Computed values

Formula	Symmetry	System	Method	Exfoliation energy in HSE06 without a dispersion term [meV/Å²]
Nb3WSe8	Cm, #8	scheme: MBD-FI, parts: layers	HSE06 without dispersion (on r2SCAN+rVV10's structures)	-1.4